Calculated properties

compound; symmetry; case; theory; remark; result
FeGeO₆H₆; P1; -; vdW-DF-cx; -; heat of formation -1.2 eV per atom
Zn₂MgSe₃; Cc; Zn self-interstitial (Znᵢ), in the growth environment that most promotes this defect; r2SCAN with HSE06 band edges; further charges may be stable; formation energy (E_F = E_g/2) 1.44 eV
Ba2ZnP2; Ibam; -; r2SCAN; -; highest Γ-point phonon frequency of the simulation cell 271.3 cm⁻¹
ordered Sc₀.₃₇₅Ga₀.₁₂₅Al₀.₅N; Cm; (010) in-plane biaxial strain of +2%, no out-of-plane cell relaxation; HSE06; -; "⟨d_NN⟩ 1.955 angstrom; minimum first-shell coordination distance d_min of Ga 1.941 angstrom; distance from gallium to the furthest atom in its first coordination sphere 2.062 angstrom"
YAs₃S₆; P2₁/m; -; r2SCAN+rVV10; -; "electric field gradient (EFG) V_zz at yttrium nuclei -1.45 ×10²¹ V/m²; EFG asymmetry parameter η at the Y site 0.77"
BaP₃; C2/m; calculated at 300 K; r2SCAN; -; "κ_L along a 4.3 W/m-K; lattice thermal conductivity along the b axis 2.8 W/m-K; LTC along the c-axis 2.4 W/m-K"
1L-Bi₂Se₃/1T-TaSe₂; -; -; r2SCAN+rVV10; -; "unrelaxed work of separation W_sep 0.267 J/m^2; equilibrium interlayer distance d_eq 3.284 angstrom; WF of the contact 4.843 eV"
wurtzite AlN; -; Ge-vacancy pair (Ge(Al)–V(N)); PBE0; a lower state of Ge_Al–v_N(-3) may be missing; pair binding energy (Ge(Al)⁻ + V(N)²⁻ → (Ge(Al)-V(N))³⁻, energy released on pairing) 3.28 eV